First-principles data

According to r²SCAN+rVV10, InS (R-3m) (at 600 K) has a cubic anharmonic force as a percentage of the harmonic force at classical thermal displacements of 26, a four-phonon percentage of the total scattering rate of heat-carrying phonons of 22 and a percent of lattice heat conduction due to interband phonon tunneling of 2.